Calculated properties

Formula  Space group  Functional  Remark  Result
tetragonal BiNiPd6  P4/mmm  DFT-r2SCAN  doubtful  unit-cell volume 125.2 Å³; number of formula units Z 1; volume per atom 15.65 Å³
tetragonal TlPt4Pd2Mg4Li  P4/nmm  DFT-r2SCAN  -  unit-cell volume 374.9 Å³; number of atoms in the cell 24